First-principles data

Formula & Space group & Method & Unit cell volume (140 atoms) [Å³] \\
\hline
Sr4CaSi2 & C2/m & r2SCAN & 4959 \\